Computed values

1. orthorhombic Mg4La2PtCd (Amm2, #38): N12 conventional cell volume (16 atoms) 393.8 Å³
2. trigonal Mg4Bi (P-3m1, #164): HSE06 hybrid DFT conventional cell volume (5 atoms) 124.9 Å³
3. orthorhombic Na2BiSbSe4 (Imma, #74): MACE-MPA-0 (machine-learned potential) conventional cell volume (Z = 4) 863.7 Å³, volume per atom 26.99 Å³
4. tetragonal AgNiCuAl (P4mm, #99): GGA-PBEsol conventional cell volume 51.87 Å³, number of atoms in the cell 4, volume per atom 12.97 Å³
5. orthorhombic YSb2 (Cmce, #64): r²SCAN+rVV10 conventional cell volume 661.7 Å³, number of formula units Z 8
6. tetragonal Sc2AuSi2 (I4/mmm, #139): r2SCAN meta-GGA conventional cell volume 187.6 Å³, number of atoms in the cell 10, volume per atom 18.76 Å³
7. orthorhombic Hf6AlP2 (Pnnm, #58): r²SCAN+rVV10 conventional cell volume 685.8 Å³, number of formula units Z 4, volume per atom 19.05 Å³
8. monoclinic LiAlSe2O8 (C2/m, #12): GGA-PBEsol conventional cell volume (Z = 2) 283.2 Å³
9. tetragonal Ti3CuAl2 (P4/mmm, #123): EAM (force field) conventional cell volume (6 atoms) 98.81 Å³
10. tetragonal PtZn8 (I4/mmm, #139): r2SCAN meta-GGA conventional cell volume 251.7 Å³, number of atoms in the cell 18
11. rhombohedral HgSnSe2 (R-3m, #166): DFT-LDA conventional cell volume (hexagonal axes) 284.5 Å³, number of formula units Z 3, volume per atom 23.71 Å³
12. BaSrCl4 (P4/mmm): DFT-LDA conventional cell volume 167.0 Å³, number of formula units Z 1
13. rhombohedral Mg2BeZnS4 (R3m, #160): PET-OMat-S (machine-learned potential) conventional cell volume (hexagonal axes) 966.7 Å³, number of atoms in the cell 48, volume per atom 20.14 Å³
14. ZrCu4Ga (F-43m): GGA-PBEsol conventional cell volume 325.0 Å³, number of atoms in the cell 24
15. hexagonal CoAl (P6_3/mmc, #194): GGA-PBEsol conventional cell volume 47.65 Å³, number of atoms in the cell 4
16. tetragonal MgHfZrPd (P4mm, #99): SOGGA conventional cell volume (Z = 1) 77.22 Å³
17. trigonal K2CoO2F (P-3m1, #164): BEEF-vdW conventional cell volume 80.97 Å³, number of formula units Z 1, volume per atom 13.49 Å³
18. tetragonal Zr2CuAu3 (P4mm, #99): GGA-PBEsol conventional cell volume (6 atoms) 105.1 Å³
19. Heusler LiAg2In: LAK conventional cell volume 312.9 Å³, number of formula units Z 4
20. pyrite-type SiO2 (Pa-3, #205): PBE0 conventional cell volume (12 atoms) 86.92 Å³, volume per atom 7.243 Å³
21. MnCo2Ga4 (R-3m): r2SCAN meta-GGA conventional cell volume (hexagonal axes, 21 atoms) 279.5 Å³
22. monoclinic Mg3GaP3 (P2_1/c, #14): r2SCAN meta-GGA conventional cell volume 605.4 Å³, number of formula units Z 4
23. Mg2Ag2Ga2Se3S3 (P1): optB86b-vdW conventional cell volume 284.0 Å³, number of formula units Z 1
24. hexagonal CsNb18V12Mo2Cr15Si8Te2 (P-6m2, #187): r2SCAN meta-GGA conventional cell volume 900.7 Å³, number of atoms in the cell 58